| compound | symmetry | functional | result | experimental value |
|---|---|---|---|---|
| AlZrIr2 | I4/mmm | r2SCAN meta-GGA | energy above hull 10 meV/atom; cohesive energy 6.89 eV/atom; states at Fermi level 0.20 per eV per atom; unenhanced Sommerfeld coefficient 1.88 mJ/(mol K²); density 13.22 g/cm³; formation energy with spin-orbit coupling -0.981 eV/atom | - |
| Cu2SbF8 | C2/m | r2SCAN meta-GGA | energy above hull 83 meV/atom; cohesive energy 3.62 eV/atom; states at Fermi level 0.16 per eV per atom; unenhanced Sommerfeld coefficient 4.2 mJ/(mol K²); density 4.61 g/cm³; formation energy with spin-orbit coupling -2.040 eV/atom | - |
| ScMn2B4 | Immm | r2SCAN meta-GGA | energy above hull 64 meV/atom; cohesive energy 5.63 eV/atom; states at Fermi level 0.28 per eV per atom; unenhanced Sommerfeld coefficient 4.62 mJ/(mol K²); density 5.12 g/cm³ | - |
| Sr2NiGe | R3m | r2SCAN+rVV10 | energy above hull 90 meV/atom; cohesive energy 3.62 eV/atom; states at Fermi level 0.83 per eV per atom; unenhanced Sommerfeld coefficient 7.84 mJ/(mol K²); density 4.10 g/cm³ | - |
| Mg3RhGa | Pmmn | r2SCAN meta-GGA | energy above hull 84 meV/atom; cohesive energy 3.03 eV/atom; states at Fermi level 0.47 per eV per atom; unenhanced Sommerfeld coefficient 5.50 mJ/(mol K²); density 4.46 g/cm³ | - |
| Hf4InN2S | P-6m2 | r2SCAN meta-GGA | energy above hull 77 meV/atom; cohesive energy 6.44 eV/atom; states at Fermi level 0.30 per eV per atom; unenhanced Sommerfeld coefficient 5.68 mJ/(mol K²); density 11.88 g/cm³; formation energy with spin-orbit coupling -1.392 eV/atom | - |
| Ag4Te | I4/m | r2SCAN meta-GGA | energy above hull 98 meV/atom; cohesive energy 2.71 eV/atom; states at Fermi level 0.14 per eV per atom; unenhanced Sommerfeld coefficient 1.70 mJ/(mol K²); density 9.37 g/cm³; formation energy with spin-orbit coupling 0.040 eV/atom | - |
| SnPd4Mg | C2/m | r2SCAN meta-GGA | energy above hull 93 meV/atom; cohesive energy 4.08 eV/atom; states at Fermi level 0.37 per eV per atom; unenhanced Sommerfeld coefficient 5.22 mJ/(mol K²); density 9.83 g/cm³; formation energy with spin-orbit coupling -0.517 eV/atom | - |
| Rh2Mg3 | I4/mmm | r2SCAN meta-GGA | energy above hull 0.0 meV/atom; cohesive energy 3.65 eV/atom; states at Fermi level 0.36 per eV per atom; unenhanced Sommerfeld coefficient 4.25 mJ/(mol K²); density 5.81 g/cm³ | - |
| Sn2Rh5Ge | Pbam | r2SCAN meta-GGA | energy above hull 0.0 meV/atom; cohesive energy 5.14 eV/atom; states at Fermi level 0.83 per eV per atom; unenhanced Sommerfeld coefficient 15.68 mJ/(mol K²); density 11.19 g/cm³; formation energy with spin-orbit coupling -0.435 eV/atom | - |
| UNiCsS3 | Cmcm | r2SCAN+rVV10 | energy above hull 0.0 meV/atom; cohesive energy 4.97 eV/atom; states at Fermi level 0.27 per eV per atom; unenhanced Sommerfeld coefficient 3.78 mJ/(mol K²); density 5.80 g/cm³; formation energy with spin-orbit coupling -1.494 eV/atom | - |
| YZn13 | Fm-3c | r2SCAN meta-GGA | energy above hull 11 meV/atom; cohesive energy 1.85 eV/atom; states at Fermi level 0.25 per eV per atom; unenhanced Sommerfeld coefficient 8.3 mJ/(mol K²); density 7.29 g/cm³ | - |
| AgMg5 | Cm | r2SCAN meta-GGA | energy above hull 39 meV/atom; cohesive energy 1.96 eV/atom; states at Fermi level 0.30 per eV per atom; unenhanced Sommerfeld coefficient 4.20 mJ/(mol K²); density 3.04 g/cm³ | - |
| AlB2-type YB2 | - | r2SCAN meta-GGA | energy above hull 0.0 meV/atom; cohesive energy 6.13 eV/atom; states at Fermi level 0.28 per eV per atom; unenhanced Sommerfeld coefficient 2.01 mJ/(mol K²); density 5.04 g/cm³ | density 5.05 g/cm³ (AlB2 type, calculated from the unit cell) |
| Fe2YO4 | R-3m | r2SCAN meta-GGA | energy above hull 65 meV/atom; cohesive energy 5.91 eV/atom; states at Fermi level 0.16 per eV per atom; unenhanced Sommerfeld coefficient 2.59 mJ/(mol K²); density 5.08 g/cm³ | - |
| Cu2TbGe2 | I4/mmm | r2SCAN meta-GGA | energy above hull 0.0 meV/atom; states at Fermi level 0.23 per eV per atom; unenhanced Sommerfeld coefficient 2.65 mJ/(mol K²); density 8.59 g/cm³ | - |
| GaCo2Sc6 | Immm | r2SCAN meta-GGA | energy above hull 28 meV/atom; cohesive energy 4.35 eV/atom; states at Fermi level 0.81 per eV per atom; unenhanced Sommerfeld coefficient 17.10 mJ/(mol K²); density 4.36 g/cm³ | - |
| SrAs3 | C2/m | r2SCAN+rVV10 | energy above hull 0.0 meV/atom; cohesive energy 3.53 eV/atom; states at Fermi level 0.06 per eV per atom; unenhanced Sommerfeld coefficient 0.56 mJ/(mol K²); density 5.19 g/cm³ | - |
| Cu2Pd6Ge | C2/m | r2SCAN meta-GGA | energy above hull 38 meV/atom; cohesive energy 4.25 eV/atom; states at Fermi level 0.39 per eV per atom; unenhanced Sommerfeld coefficient 8.37 mJ/(mol K²); density 10.92 g/cm³ | - |
| Cu2CoTi3(PO4)6 | P1 | r2SCAN+U | energy above hull 45 meV/atom; states at Fermi level 0.21 per eV per atom; unenhanced Sommerfeld coefficient 18.4 mJ/(mol K²); density 3.44 g/cm³ | - |
| Pt9Fe2Cr | P4/mmm | r2SCAN meta-GGA | energy above hull 0.0 meV/atom; cohesive energy 5.64 eV/atom; states at Fermi level 0.94 per eV per atom; unenhanced Sommerfeld coefficient 26.5 mJ/(mol K²); density 18.05 g/cm³; formation energy with spin-orbit coupling -0.295 eV/atom | - |
| Pt8GeSi2 | C2/m | r2SCAN meta-GGA | energy above hull 35 meV/atom; cohesive energy 5.85 eV/atom; states at Fermi level 0.37 per eV per atom; unenhanced Sommerfeld coefficient 9.5 mJ/(mol K²); density 15.75 g/cm³; formation energy with spin-orbit coupling -0.479 eV/atom | - |
| Pd4PtSn10 | R-3m | r2SCAN meta-GGA | energy above hull 0.0 meV/atom; cohesive energy 4.00 eV/atom; states at Fermi level 0.32 per eV per atom; unenhanced Sommerfeld coefficient 11.4 mJ/(mol K²); density 8.83 g/cm³; formation energy with spin-orbit coupling -0.349 eV/atom | - |
| Au4Ca3Sr2 | P2_1/c | r2SCAN meta-GGA | energy above hull 0.0 meV/atom; cohesive energy 3.42 eV/atom; states at Fermi level 0.51 per eV per atom; unenhanced Sommerfeld coefficient 10.80 mJ/(mol K²); density 7.17 g/cm³; formation energy with spin-orbit coupling -0.810 eV/atom | - |
| Ga4IrNi3Ca2 | P-4m2 | r2SCAN meta-GGA | energy above hull 42 meV/atom; cohesive energy 4.17 eV/atom; states at Fermi level 0.46 per eV per atom; unenhanced Sommerfeld coefficient 10.7 mJ/(mol K²); density 7.21 g/cm³; formation energy with spin-orbit coupling -0.508 eV/atom | - |
| AlLaGe2 | P-3m1 | r2SCAN meta-GGA | energy above hull 5 meV/atom; cohesive energy 4.45 eV/atom; states at Fermi level 0.38 per eV per atom; unenhanced Sommerfeld coefficient 3.60 mJ/(mol K²); density 5.60 g/cm³ | - |
| Cu6CaSb4 | P-6 | r2SCAN meta-GGA | energy above hull 120 meV/atom; cohesive energy 3.33 eV/atom; states at Fermi level 0.38 per eV per atom; unenhanced Sommerfeld coefficient 9.8 mJ/(mol K²); density 7.46 g/cm³; formation energy with spin-orbit coupling -0.094 eV/atom | - |
| ScCuAuZn | F-43m | r2SCAN meta-GGA | energy above hull 72 meV/atom; cohesive energy 3.65 eV/atom; states at Fermi level 0.50 per eV per atom; unenhanced Sommerfeld coefficient 4.68 mJ/(mol K²); density 9.63 g/cm³; formation energy with spin-orbit coupling -0.462 eV/atom | - |
| NbTa2Ti4 | P-1 | r2SCAN meta-GGA | energy above hull 69 meV/atom; cohesive energy 5.80 eV/atom; states at Fermi level 1.41 per eV per atom; unenhanced Sommerfeld coefficient 23.24 mJ/(mol K²); density 8.70 g/cm³; formation energy with spin-orbit coupling 0.063 eV/atom | - |
| Pd12NbSc3 | P4/mmm | r2SCAN meta-GGA | energy above hull 0.0 meV/atom; cohesive energy 5.01 eV/atom; states at Fermi level 0.26 per eV per atom; unenhanced Sommerfeld coefficient 9.9 mJ/(mol K²); density 10.03 g/cm³ | - |
| Ag3Cl3F | Cmcm | r2SCAN+rVV10 | energy above hull 23 meV/atom; cohesive energy 2.84 eV/atom; states at Fermi level 0.36 per eV per atom; unenhanced Sommerfeld coefficient 5.88 mJ/(mol K²); density 5.20 g/cm³ | - |
| Y6GeSe5 | C2/m | r2SCAN meta-GGA | energy above hull 0.0 meV/atom; cohesive energy 5.37 eV/atom; states at Fermi level 0.40 per eV per atom; unenhanced Sommerfeld coefficient 11.2 mJ/(mol K²); density 5.70 g/cm³ | - |